Ba6AsP2N (space group P21/c) by r2SCAN+rVV10 → per-atom electron population of the occupied P(3p) states 4.8, occupied P 3p band center relative to the valence band maximum -1.07 eV, per-atom electron population of the occupied N(2p) states 4.8, occupied N 2p band center relative to the valence band maximum -0.81 eV
NH4MnAs3S6 (space group R3, no. 146) by DFT (r2SCAN) → per-atom electron population of the occupied As(4s) states 1.8, occupied As 4s band center relative to the valence band maximum -10.56 eV, per-atom electron population of the occupied As(4p) states 2.4, occupied As 4p band center relative to the valence band maximum -3.79 eV, per-atom electron population of the occupied S(3p) states 4.5, occupied S 3p band center relative to the valence band maximum -2.71 eV